Calculated properties

S4Se2V2W [P-6m2, #187]
functional: PBEsol+DMFT
calculated band gap E_g: 0.00 eV

Sc-Ti-Nb compound ScTiNb [P4/nmm, #129]
functional: r2SCAN meta-GGA
net magnetization: 0.00 Bohr magnetons per atom